First-principles data

Calculations on Pb₂Zn₂K₃Rb (Pm) with DFT (r2SCAN) yield a unit cell volume of 299.8 Å³, a number of formula units Z of 1 and a volume per atom of 37.47 Å³.
With r²SCAN+D3(BJ)-ATM, we obtain for OsBa₂H₆ (Fm-3m) a unit cell volume of 515.7 Å³ and a number of formula units Z of 4.
With PET-OMat-S (machine-learned potential), we obtain for half-Heusler PtScSb (F-43m) a unit cell volume of 260.9 Å³ and a number of atoms in the cell of 12.
Calculations on Zn₂HgMgSe₄ (I-42m) with r²SCAN+rVV10 yield a unit cell volume of 397.0 Å³, a number of formula units Z of 2 and a volume per atom of 24.81 Å³.